DFT results

the (100) germanium surface (outermost layer Ge, subsurface Ge) was studied in r2SCAN, where its calculated surface band gap equals 0.10 eV.